Computed values

ZnTi3Zr (Cmcm, No. 63) / r2SCAN / maximum ρλ over the transport axes 27.2 ×10⁻¹⁶ Ω m² / current spin polarization 16 %
GaCu2 (Pnma, No. 62) / r2SCAN / reflectance at a wavelength of 450 nm 60 % / reflectance at a wavelength of 550 nm 69 % / reflectance at a wavelength of 633 nm 73 % / reflectance at a wavelength of 650 nm 73 %
CdZnO2 (P3m1) / r2SCAN / mean Bader atomic volume of cadmium 16.4 Å3 / mean Bader atomic volume of zinc 11.3 Å3 / mean Bader atomic volume of oxygen 13.9 Å3
Au8Al2Bi (C2/m) / r2SCAN / imaginary dielectric function ε2 (interband only) at 3 eV 8.5 / imaginary dielectric function ε2 (interband only) at 5 eV 4.8
Ag4Y5La (P4/mmm, No. 123) / r2SCAN / ε1 at 633 nm -6.3 / ε2 at 633 nm 11
NiSc2Si (P2_1/m, No. 11) / r2SCAN / C46 2.6 GPa
CrCo3Se4 (P-43m, No. 215) / r2SCAN / enthalpy of formation -0.34 eV atom⁻¹
cobaltoblödite (Na2Co(SO4)2·4H2O) / r2SCAN+U / enthalpy of formation -1.49 eV atom⁻¹
BeAl2SiN4 (I-42m) / r2SCAN / minimum silicon–nitrogen bond distance d_min 1.76 angstrom / minimum beryllium–nitrogen bond distance d_min 1.82 angstrom / minimum aluminum–nitrogen bond distance d_min 1.87 angstrom
Al2AuPdSr (P4/nmm, No. 129) / r2SCAN / imaginary dielectric function ε2 (interband only) at 0.5 eV 108 / imaginary dielectric function ε2 (interband only) at 0.75 eV 51 / imaginary dielectric function ε2 (interband only) at 1 eV 38 / imaginary dielectric function ε2 (interband only) at 1.25 eV 29 / imaginary dielectric function ε2 (interband only) at 1.5 eV 20 / imaginary dielectric function ε2 (interband only) at 2 eV 11
YTlSe2 (R-3m, No. 166), neutral vacant Se site (VSe) / r2SCAN / change in total cell magnetization due to one vacancy 0.00 μ_B
Hf2La2O7 pyrochlore / HSE06 / theoretical band gap 5.99 eV [measured: Hf2La2O7 (pyrochlore, Fd-3m): optical gap 5.55 eV (film, indirect, annealed at 950 C, transmittance Tauc plot)]
MnBa2TeO6 (Fm-3m, No. 225), for T = 300 K / r2SCAN+U / lattice contribution to the thermal conductivity 5.9 W/m-K / lattice thermal conductivity κ_pure of isotopically pure material 6.0 W/m-K / lattice thermal conductivity including grain-boundary scattering (100 nm grains) 4.3 W/m-K / thermal diffusivity of the lattice 2.4 mm²/s / heat capacity at constant volume (Cv) 2.44 MJ/(m³ K) / specific-heat-weighted anharmonic phonon linewidth in percent of frequency 1.5
MgPb2S2Se (P-3m1, No. 164), at the lattice parameters of Pb2CdS2Se / HSE06 / theoretical band gap 1.06 eV
Zn2AsBr (I-42d) / HSE06 / theoretical band gap 2.20 eV
Bi6CoO16S2 (C2, No. 5) / r2SCAN+U / magnetization 0.096 T
Zr2Te3 (R-3c) / r2SCAN+rVV10 / C11 86.0 GPa / C12 32.2 GPa / C13 53.1 GPa / C33 111 GPa / C44 47.2 GPa / C14 -4.5 GPa
Mn2Ca3SbO9 (P-1, No. 2) / r2SCAN+U / density of states at the Fermi level with spin-orbit coupling 0.03 per eV per atom
Al2Fe6C (Fm-3m, No. 225), double counting: fixed, bands: r2scan, kelvin: 600 / r2SCAN+DMFT at 600 K with a fixed double counting, paramagnetic / theoretical paramagnetic-phase band gap from dynamical mean-field theory 0.0 eV / largest dynamically screened local magnetic moment along a single axis in the paramagnetic phase (DMFT) 0.94 μ_B / largest unscreened (instantaneous) local moment along one axis within DMFT 1.96 μ_B
Co2MgSi (P4/mmm, No. 123) / PBEsol+DMFT at 600 K with a fixed double counting, paramagnetic / theoretical paramagnetic-phase band gap from dynamical mean-field theory 0.0 eV / m*/m_DFT from DMFT 1.50 / DMFT-calculated electronic heat capacity coefficient per f.u. 9.6 mJ/(mol K²) / largest unscreened (instantaneous) local moment along one axis within DMFT 1.31 μ_B / largest dynamically screened local magnetic moment along a single axis in the paramagnetic phase (DMFT) 0.19 μ_B
C10H12F6NO2P (P-1, No. 2) / r2SCAN+rVV10 / energy separation between the two highest valence bands 0.17 eV
AgY2P2O (C2/m, No. 12) / HSE06 + spin-orbit coupling / intrinsic carrier density at 300 K 1.8e+16 per cm³ / intrinsic carrier density at 600 K 1.8e+18 per cm³ / intrinsic carrier density at 900 K 1.1e+19 per cm³
C27H26O5S (P1, No. 1) / r2SCAN+rVV10 / electron effective mass me* along the a direction 1.3 m_0 / effective electron mass at 12° to the c direction 8.0 m_0 / electron effective mass at 11° from the normal to the ac plane 17 m_0
TiNbGe (P-62m, No. 189) / MACE-MPA-0 (machine-learned potential) / mean atomic volume 16.3 Å³ per atom
MgZr2CN2 (P-3m1) / r2SCAN / theoretical band gap 0.00 eV
Mo3Sc2Si4 (P2_1/c, No. 14) / r2SCAN / mean Bader atomic volume of scandium 10.7 Å3 / mean Bader atomic volume of molybdenum 16.4 Å3 / mean Bader atomic volume of silicon 17.4 Å3
NaGdPd2F8 (I422) / r2SCAN / mean atoms-in-molecules (AIM) charge on Na 0.92 e / mean atoms-in-molecules (AIM) charge on Gd 2.38 e / mean atoms-in-molecules (AIM) charge on Pd 1.18 e / mean atoms-in-molecules (AIM) charge on F -0.71 e
CmH2Cl (P-3m1, No. 164) / r2SCAN+rVV10 / hole effective mass in the ab plane 0.36 m_0
AlScO3 (C2/m, No. 12), (100)-oriented surface / r2SCAN / surface ionization energy 6.69 eV
Ti3Mn4Al (P4/mmm), double counting: fixed, bands: r2scan, kelvin: 600 / r2SCAN+DMFT at 600 K with a fixed double counting, paramagnetic / theoretical paramagnetic-phase band gap from dynamical mean-field theory 0.0 eV / largest dynamically screened local magnetic moment along a single axis in the paramagnetic phase (DMFT) 1.00 μ_B / largest unscreened (instantaneous) local moment along one axis within DMFT 2.14 μ_B
In4Au2Mg5 (Pbam, No. 55) / r2SCAN / D(EF) 0.33 per eV per atom
AlTiC2 (P4/mmm, No. 123) / PBEsol / electron-phonon resistivity at 300 K 17.4 μΩ·cm